Q: What does DFT (r2SCAN) give for Li2SiSO6 (R3)?
A: The calculated band gap is 5.55 eV.

Q: What does DFT (r2SCAN) give for CoRh2Ir8 (C2/m)?
A: The states at the Fermi level per eV per atom of its element (Co 3d) is 1.07, the states at the Fermi level per eV per atom of its element (Rh 4d) is 1.08 and the states at the Fermi level per eV per atom of its element (Ir 5d) is 0.86.

Task: estimate the r2SCAN+rVV10 result for Rb2TaBr6 (Fm-3m).
Answer: magnetisation 0.041 T

Task: estimate the r2SCAN+rVV10 result for Rb2ZnPH (P21/m).
Answer: electrons per atom (filled shells, H 1s) 1.6 and band centre from the valence band top (filled shells, H 1s) -3.37 eV

Q: What does hybrid DFT (HSE06) give for NaAuC2 (P-6m2)?
A: The calculated band gap is 2.77 eV.

Q: What does r2SCAN with spin–orbit coupling give for Cs4AuH3 (Pmmm)?
A: The r2SCAN gap with the coupling is 1.75 eV.

Q: What does DFT (r2SCAN) give for Mn4AlSiC2 (P-6m2)?
A: The electrons per atom (filled shells, C 2p) is 3.3 and the band centre from the Fermi level (filled shells, C 2p) is -5.45 eV.

Task: estimate the optB86b-vdW+U result for SrAuGe (P-6m2).
Answer: volume 24.7 Å³/atom

Task: estimate the r2SCAN+rVV10 shifted to the HSE06 gap result for C8H18Cu2I2N2 (P2_1/c).
Answer: refractive index at 589 nm (along b) 1.78, refractive index at 589 nm (at 10° from c) 1.78 and refractive index at 589 nm (at 12° from a) 1.82

Q: What does DFT (r2SCAN) give for Mn2TiSe4 (Cm)?
A: The states at the Fermi level per eV per atom of its element (Mn 3d) is 0.068, the states at the Fermi level per eV per atom of its element (Ti 3d) is 0.27 and the states at the Fermi level per eV per atom of its element (Se 4p) is 0.069.

Task: estimate the DFT (r2SCAN) result for the (100) facet of Fe2Pd3Ni (C2/m) (15.8 Å film).
Answer: work function 4.20 eV

Q: What does DFT (r2SCAN) give for a neutral Sn monovacancy in TiSnO4 (I4_1md) (Sn-rich)?
A: The formation energy is 9.51 eV.